Computed values

## monoclinic RhV4 (space group C2/m)
PBEsol+DMFT at 600 K with a fixed double counting, paramagnetic results
paramagnet's gap by DMFT: 0.0 eV
mass enhancement by DMFT: 1.26
electronic heat capacity coefficient γ by DMFT, per formula unit: 10.8 mJ/(mol K²)
largest instantaneous local moment along one axis by DMFT: 1.89 μB
paramagnet's largest lasting local moment along one axis by DMFT: 0.21 μB

## cubic FeGa2Rh (space group Fm-3m), double counting: fixed, bands: r2scan, kelvin: 600
r2SCAN+DMFT at 600 K with a fixed double counting, paramagnetic results
paramagnet's gap by DMFT: 0.0 eV
paramagnet's largest lasting local moment along one axis by DMFT: 0.39 μB
largest instantaneous local moment along one axis by DMFT: 1.76 μB

## orthorhombic B4Mn2Mo (space group Immm), j: 0.53, double counting: fixed, kelvin: 600
PBEsol+DMFT at 600 K with J = 0.53 eV and a fixed double counting, paramagnetic results
paramagnet's gap by DMFT: 0.0 eV
mass enhancement by DMFT: 2.20
electronic heat capacity coefficient γ by DMFT, per formula unit: 47.3 mJ/(mol K²)
paramagnet's largest lasting local moment along one axis by DMFT: 1.00 μB
largest instantaneous local moment along one axis by DMFT: 2.03 μB

## tetragonal Hg5NiPd6 (space group P4/mmm), double counting: fixed, bands: r2scan, kelvin: 600
r2SCAN+DMFT at 600 K with a fixed double counting, paramagnetic results
paramagnet's gap by DMFT: 0.0 eV
paramagnet's largest lasting local moment along one axis by DMFT: 0.69 μB
largest instantaneous local moment along one axis by DMFT: 1.02 μB

## tetragonal FeMn2 (space group I4/mmm)
PBEsol+DMFT at 600 K with a fixed double counting, paramagnetic results
paramagnet's gap by DMFT: 0.0 eV
largest instantaneous local moment along one axis by DMFT: 3.32 μB
paramagnet's largest lasting local moment along one axis by DMFT: 2.99 μB

## Co6PdPt (space group Fm-3m), double counting: fixed, bands: pbesol, kelvin: 600
PBEsol+DMFT at 600 K with a fixed double counting, paramagnetic results
paramagnet's gap by DMFT: 0.0 eV
mass enhancement by DMFT: 2.90
electronic heat capacity coefficient γ by DMFT, per formula unit: 162.8 mJ/(mol K²)
paramagnet's largest lasting local moment along one axis by DMFT: 1.10 μB
largest instantaneous local moment along one axis by DMFT: 1.74 μB

## rhombohedral AlNi4Si3 (space group R3)
r2SCAN+DMFT at 600 K with a fixed double counting, paramagnetic results
paramagnet's gap by DMFT: 0.0 eV
mass enhancement by DMFT: 1.11
paramagnet's largest lasting local moment along one axis by DMFT: 0.00 μB

## Co11Pt4Ge (space group I4/mmm), double counting: fixed, bands: r2scan, kelvin: 600
r2SCAN+DMFT at 600 K with a fixed double counting, paramagnetic results
paramagnet's gap by DMFT: 0.0 eV
paramagnet's largest lasting local moment along one axis by DMFT: 0.96 μB
largest instantaneous local moment along one axis by DMFT: 1.65 μB

## ZrFe4Al (space group F-43m)
PBEsol+DMFT at 600 K with a fixed double counting, paramagnetic results
paramagnet's gap by DMFT: 0.0 eV
mass enhancement by DMFT: 2.58
electronic heat capacity coefficient γ by DMFT, per formula unit: 64.6 mJ/(mol K²)
largest instantaneous local moment along one axis by DMFT: 2.06 μB
paramagnet's largest lasting local moment along one axis by DMFT: 1.10 μB

## tetragonal Fe3Pt2 (space group I4/mmm)
PBEsol+DMFT at 600 K with a fixed double counting, paramagnetic results
paramagnet's gap by DMFT: 0.0 eV
largest instantaneous local moment along one axis by DMFT: 2.90 μB
paramagnet's largest lasting local moment along one axis by DMFT: 2.71 μB

## Mg2CoRh5B2 (space group P4/mbm), double counting: fixed, bands: r2scan, kelvin: 600
r2SCAN+DMFT at 600 K with a fixed double counting, paramagnetic results
paramagnet's gap by DMFT: 0.0 eV
paramagnet's largest lasting local moment along one axis by DMFT: 1.84 μB
largest instantaneous local moment along one axis by DMFT: 2.04 μB

## MnBe3 (space group R-3m)
PBEsol+DMFT at 600 K with a fixed double counting, paramagnetic results
paramagnet's gap by DMFT: 0.0 eV
mass enhancement by DMFT: 3.82
electronic heat capacity coefficient γ by DMFT, per formula unit: 41.3 mJ/(mol K²)
largest instantaneous local moment along one axis by DMFT: 2.60 μB
paramagnet's largest lasting local moment along one axis by DMFT: 1.85 μB